First-principles data

K2Na(CO3)(HCO3)·2H2O [Pnma, No. 62], (010) surface plane, K termination above O | r2SCAN+rVV10 | tensile surface stress averaged over directions: 0.2 N/m
AlZn2Ni5 [I4/mmm, No. 139], (001) surface plane, a half layer of Zn termination above 2 Ni | DFT (r2SCAN) | tensile surface stress averaged over directions: 2.1 N/m
Sn4Cu4Y3 [Immm, No. 71], (100) surface plane, Sn4Cu4Y3 termination above Sn4Cu4Y3 | DFT (r2SCAN) | tensile surface stress averaged over directions: 1.7 N/m
Zr2CuNaF11 [P-1, No. 2], (001) surface plane, a half layer of Na termination above F | DFT (r2SCAN) | tensile surface stress averaged over directions: 0.3 N/m
YCoGa5 [P4/mmm], (100) surface, ending in half a plane of Ga over YCoGa2 | DFT (r2SCAN) | tensile surface stress averaged over directions: 1.7 N/m
NiScP [Pnma, No. 62], (001) surface plane, Ni termination above P | DFT (r2SCAN) | tensile surface stress averaged over directions: 0.8 N/m
Cs4Re6C4N4S9 [P-1, No. 2], (100) surface plane, 2 N termination above 2 Cs | r2SCAN+rVV10 | tensile surface stress averaged over directions: 0.1 N/m
Mg2Ca3Ba2 [Cmmm, No. 65], (001) surface plane, a half layer of CaMg2 termination above Ba2Ca2 | DFT (r2SCAN) | tensile surface stress averaged over directions: 0.3 N/m